Calculated properties

Li4FeO5 [#87] by r²SCAN -> magnetic moment 4.40 μB per formula unit
DyAl [Pm-3m] by PBEsol+U (remark: other calculations of this phase find no net moment) -> net magnetic moment 4.9 μB per formula unit
MgCu2Zn3O6 [#157] by MVS (remark: another spin order may be lower) -> magnetic moment 2.00 μB per formula unit
Hf3Te2 [#139] by rev-vdW-DF2 -> magnetic moment 0.00 μB/formula unit